{"compound": "La2AgBiS5", "space_group": "Pnma, No. 62", "method": "r²SCAN", "hole effective mass along a [mₑ]": 0.58, "hole effective mass along the c axis [mₑ]": 0.89, "hole effective mass along b [mₑ]": 1.1}